| Formula | Space group | Functional | Result |
|---|---|---|---|
| ZnAlSbTe | Pmn21 | r2SCAN+rVV10 | cell volume 229.3 Å³; number of formula units Z 2; volume per atom 28.66 Å³ |
| MnFe6Si | Cmmm | DFT (r2SCAN) | cell volume 743.7 Å³; number of formula units Z 8 |
| Pb$_{2}$SnTiS$_{6}$ | No. 38 | PET-MAD-S 1.6 (machine-learned potential) | cell volume 562.1 Å³; number of atoms in the cell 20 |
| In$_{3}$Al$_{2}$N$_{2}$As$_{3}$ | No. 44 | DFT-PBEsol | cell volume 403.4 Å³; number of formula units Z 2 |